Simulation summary

ordered Mg0.5Cd0.5Se (P3m1); r2SCAN+rVV10; conventional cell volume: 108.9 Å³; number of atoms in the cell: 4
PbRhMg (Pnma); DFT (r2SCAN); volume of the conventional unit cell: 229.3 Å³; number of atoms in the cell: 12; volume per atom: 19.11 Å³
ScYO3 (P2/m); SevenNet-0 (machine-learned potential); unit cell volume (10 atoms): 126.9 Å³; volume per atom: 12.69 Å³
Pt2GeSi (Pmn21); DFT (PBE); cell volume: 129.0 Å³; number of formula units Z: 2
Cs2Po (Fm-3m); r2SCAN+rVV10; unit cell volume (Z = 4): 738.6 Å³
Sn3InSb (Cm); r2SCAN+rVV10; unit-cell volume (Z = 4): 698.4 Å³; volume per atom: 34.92 Å³
Al2Nb3ZrC2 (P3m1); DFT (PBEsol); unit cell volume (8 atoms): 119.4 Å³; volume per atom: 14.92 Å³
ZrSn2S2Se4 (P3m1); rVV10; unit cell volume (Z = 1): 229.6 Å³
La3YPtCu3 (Pmm2); MACE-MPA-0 (machine-learned potential); volume of the conventional unit cell (Z = 1): 197.2 Å³; volume per atom: 24.65 Å³
Zr4Al (I4/m); EAM (force field); unit cell volume (Z = 2): 225.7 Å³
YLaTe3 (Cmcm); r2SCAN+rVV10; volume of the conventional unit cell (20 atoms): 672.8 Å³
NbHfPb2O6 (R3m); r2SCAN+rVV10; cell volume V (hexagonal axes, Z = 3): 412.2 Å³; volume per atom: 13.74 Å³
Li2TlBr2Cl (P-4m2); DFT (r2SCAN); conventional cell volume: 154.8 Å³; number of formula units Z: 1
Al2W3Ti2Ta (C2); DFT (r2SCAN); conventional cell volume: 255.7 Å³; number of atoms in the cell: 16; volume per atom: 15.98 Å³
γ-MoC (P-6m2); DFT-LDA; unit cell volume: 20.05 Å³; number of atoms in the cell: 2
BaHfF6 (R-3); DFT (r2SCAN); cell volume (hexagonal axes, Z = 3): 355.7 Å³; volume per atom: 14.82 Å³
B3AlP2As2 (Cm); DFT (PBEsol); conventional cell volume (Z = 2): 233.2 Å³
ZnMg3STe3 (R3m); PET-OMat-S (machine-learned potential); conventional cell volume (hexagonal axes): 725.4 Å³; number of formula units Z: 3
Nb3BaO6 (R32); DFT (r2SCAN); conventional cell volume (hexagonal axes): 450.3 Å³; number of atoms in the cell: 30
ordered AlP0.25As0.5Sb0.25 (P3m1); DFT (r2SCAN); cell volume V (8 atoms): 190.3 Å³
fluorite-type SrCl2 (Fm-3m); PET-OMAD-S (machine-learned potential); cell volume (Z = 4): 329.6 Å³; volume per atom: 27.47 Å³
MgCu2In2S5 (P1); DFT (PBEsol); unit cell volume: 422.0 Å³; number of formula units Z: 2
MgZn2Se2Te (Imm2); PET-OMat-S (machine-learned potential); volume of the unit cell: 321.0 Å³; number of formula units Z: 2
Zn2PI (P3m1); PET-OMAD-S (machine-learned potential); volume of the conventional unit cell (Z = 1): 100.2 Å³